- WPO5 in Pnma, orthorhombic: PET-OMAD-S (machine-learned potential) volume of the conventional unit cell (28 atoms) 397.6 Å³, volume per atom 14.20 Å³
- Pd3Ga in Pm-3m, cubic: PBE unit cell volume 60.36 Å³, number of atoms in the cell 4